DFT results

| Formula | Symmetry | Method | Shear modulus [GPa] | Modulus of elasticity in tension [GPa] | Poisson's ratio (μ) | ρ [g cm⁻³] | Bulk modulus [GPa] | Universal anisotropy index A^U | expt. |
|---|---|---|---|---|---|---|---|---|---|
| Cs2LiScI6 | P-3m1, No. 164 | r²SCAN+rVV10 | 5.4 | 14.3 | 0.33 | 4.52 | 14.3 | 6.8 | - |
| Sr2MnHfS5 | Cmc21 | r²SCAN | 26.2 | 65.5 | 0.25 | 4.52 | 41.6 | 0.82 | - |
| InF2 | C2/c, No. 15 | r²SCAN | 18.9 | 46.2 | 0.22 | 5.13 | 26.9 | 1.0 | InF2 (phase not stated): density 6.1 g/cm³ |
| Mn4SiO7 | P63, No. 173 | r²SCAN+U | 55.1 | 145 | 0.31 | 4.39 | 127 | 0.36 | Mn4SiO7 (welinite): density 4.47 g/cm³ |
| Pd6PtGa | P4/mmm, No. 123 | r²SCAN | 47.0 | 130 | 0.39 | 12.7 | 192 | 2.2 | - |
| Y6AuSe2S3 | C2/m, No. 12 | r²SCAN | 47.1 | 118 | 0.26 | 5.95 | 81.3 | 1.1 | - |
| C12H10Cl3N2Sb | P-1, No. 2 | r²SCAN+rVV10 | 7.2 | 19.0 | 0.32 | 2.05 | 13.0 | 19 | - |
| InCl | Cmcm, No. 63 | r²SCAN+rVV10 | 8.8 | 23.2 | 0.31 | 4.44 | 20.2 | 2.1 | density 4.18 g/cm³ (red, 298 K) |